{"formula": "Ir2RhCo3", "sg": "No. 156", "xc": "SOGGA", "remark": "another spin order may be lower", "total magnetic moment per formula unit [μB]": 5.23}
{"formula": "RbH", "sg": "Cmcm", "xc": "r2SCAN+rVV10", "total magnetic moment per formula unit [μB]": 0.00}
{"formula": "CsSbO2", "sg": "No. 15", "xc": "r2SCAN", "total magnetic moment per formula unit [μB]": 0.00}
{"formula": "TlScS2", "sg": "P63/mmc", "xc": "r2SCAN", "total magnetic moment per formula unit [μB]": 0.00}
{"formula": "Y2V2Si3O12", "sg": "No. 15", "xc": "r2SCAN+U+rVV10", "total magnetic moment per formula unit [μB]": 0.00}
{"formula": "SrPb4Te5", "sg": "No. 87", "xc": "r2SCAN+rVV10", "total magnetic moment per formula unit [μB]": 0.00}
{"formula": "RaAuBi", "sg": "No. 109", "xc": "r2SCAN+rVV10", "total magnetic moment per formula unit [μB]": 0.00}
{"formula": "Fe4AuC2P", "sg": "I4/mcm", "xc": "PBE", "remark": "another spin order may be lower", "total magnetic moment per formula unit [μB]": 8.46}
{"formula": "Ba3PdZn2", "sg": "No. 12", "xc": "r2SCAN", "total magnetic moment per formula unit [μB]": 0.00}
{"formula": "Ti2VGa", "sg": "P42/mmc", "xc": "r2SCAN", "total magnetic moment per formula unit [μB]": 0.00}
{"formula": "Tm2GeTe4", "sg": "Pnma", "xc": "r2SCAN+rVV10", "remark": "4f moments left out", "total magnetic moment per formula unit [μB]": 0.00}
{"formula": "Ta2NbC3", "sg": "P63/mmc", "xc": "r2SCAN", "total magnetic moment per formula unit [μB]": 0.00}
{"formula": "Ra3CeNiO6", "sg": "R-3c", "xc": "r2SCAN", "total magnetic moment per formula unit [μB]": 0.00}
{"formula": "CrZn3As2Cl2", "sg": "No. 35", "xc": "r2SCAN+rVV10", "remark": "another spin order may be lower", "total magnetic moment per formula unit [μB]": 4.00}
{"formula": "GeAs", "sg": "P-4", "xc": "r2SCAN+D4", "total magnetic moment per formula unit [μB]": 0.00}
{"formula": "ErFe6Ga6", "sg": "Immm", "xc": "r2SCAN", "remark": "4f moments left out", "total magnetic moment per formula unit [μB]": 13.05}